Calculated properties

formula; symmetry; case; functional; median heat-carrier speed in the least thermally conductive direction [km/s]; median lifetime of heat-carrying phonons along the direction of lowest thermal conductivity [ps]
Rb2Ni3S4; Fmmm; at 600 K; r2SCAN; 1.2; 6.6